DFT results

According to r2SCAN on a learned potential's paths, Mn vacancy (V_Mn) diffusion in Cu2Sb-type MnAlGe (space group P4/nmm, no. 129) (path: the easiest) has an Em of 1.78 eV. According to RPA+ on r2SCAN's orbitals, Znᵢ migration in MgO (rock-salt, +2 charge state) (remark: this method missed its lab check) has an Em (3D) of 0.92 eV.